First-principles data

According to r²SCAN+rVV10, CsAgUTe3 (space group Cmcm) has a unit-cell volume (Z = 4) of 856.1 Å³.

At the BLYP level, LaZnAsO (space group R-3m) shows a unit-cell volume (hexagonal axes) of 500.6 Å³ and a number of atoms in the cell of 24.

At the r²SCAN level, CaAgSn₃ (space group Cm, #8) shows a unit-cell volume (Z = 2) of 273.6 Å³.

At the PBE+D3(BJ) level, BiGaO3 (space group R3c) shows a unit-cell volume (hexagonal axes) of 367.4 Å³ and a number of formula units Z of 6.

At the PBEsol level, Li₂ClBr (space group R3̄m, #166) shows a unit-cell volume (hexagonal axes) of 216.1 Å³ and a number of atoms in the cell of 12.

At the HSE06+D3 level, TlCuS (space group P4/nmm) shows a unit-cell volume (Z = 2) of 118.3 Å³ and a volume per atom of 19.71 Å³.

According to MS2, Pb₂V₂O₅(SeO₃)₂ (space group P1̄, #2) has a unit-cell volume (Z = 2) of 476.3 Å³.

According to r²SCAN, BaCaPd₁₀ (space group Pmmm, #47) has a unit-cell volume of 223.3 Å³ and a number of formula units Z of 1.